First-principles data

| crystal | space group | theory | unit cell volume [Å³] | number of atoms in the cell | volume per atom [Å³] |
|---|---|---|---|---|---|
| SrZnNF | P4/nmm | TPSS | 115.4 | 8 | 14.42 |